With r²SCAN, we obtain for Dy$_2$SiTe (Pm, monoclinic) a conventional cell volume of 436.2 Å³ and a number of formula units Z of 4. With r²SCAN+rVV10, we obtain for indium nitride (In$_5$N$_4$) (R3m, rhombohedral) a conventional cell volume (hexagonal axes) of 907.2 Å³ and a number of formula units Z of 6. Calculations on magnesium zinc telluride (MgZn$_2$Te$_3$) (Imm2, orthorhombic) with GGA-PBEsol yield a conventional cell volume (Z = 2) of 356.0 Å³. With PET-MAD-S 1.6 (machine-learned potential), we obtain for copper tin telluride (Cu$_2$SnTe$_3$) (Cmc2$_1$, orthorhombic) a conventional cell volume of 691.7 Å³, a number of atoms in the cell of 24 and a volume per atom of 28.82 Å³. Calculations on Ge$_3$As$_2$P (C2/m, monoclinic) with HSE yield a conventional cell volume of 607.7 Å³ and a number of atoms in the cell of 24. With HSE, we obtain for Sn6NO (R-3) a conventional cell volume (hexagonal axes, Z = 3) of 515.9 Å³. Calculations on ordered Hg$_{0.5}$Zn$_{0.5}$Te (Pm, monoclinic) with GGA-PBEsol yield a conventional cell volume (12 atoms) of 370.6 Å³. With r²SCAN, we obtain for UZr3C4 (I4/mmm) a conventional cell volume of 218.6 Å³ and a number of atoms in the cell of 16. Calculations on Ti3Cu2CdGa6 (P4/mmm) with r²SCAN+rVV10 yield a conventional cell volume of 178.4 Å³ and a number of atoms in the cell of 12. Calculations on gallium aluminum antimonide (GaAlSb$_2$) (P2/m, monoclinic) with LDA yield a conventional cell volume of 228.2 Å³ and a number of formula units Z of 2. Calculations on rubidium lithium vanadium oxide (Rb$_2$LiVO$_4$) (Cc, monoclinic) with r²SCAN+rVV10 yield a conventional cell volume of 512.6 Å³ and a number of atoms in the cell of 32. With MS2, we obtain for chromium boride (Cr$_5$B$_3$) (I4/mcm, tetragonal) a conventional cell volume (Z = 4) of 288.0 Å³ and a volume per atom of 9.000 Å³. Calculations on hafnium molybdenum oxide (HfMoO$_5$) (Pm, monoclinic) with GGA-PBE yield a conventional cell volume (Z = 1) of 97.47 Å³ and a volume per atom of 13.92 Å³. With GGA-PBEsol, we obtain for AuBi2Te (R-3m) (remark: doubtful: it relaxed to a cell whose proportions differ from the given one's by over 8%) a conventional cell volume (hexagonal axes) of 337.9 Å³ and a number of atoms in the cell of 12. With PET-MAD-S 1.6 (machine-learned potential), we obtain for indium titanium fluoride (InTiF$_5$) (Imm2, orthorhombic) a conventional cell volume (14 atoms) of 262.7 Å³. Calculations on Ag3PS4 (Pmn21) with PET-OMat-S (machine-learned potential) yield a conventional cell volume (16 atoms) of 350.7 Å³.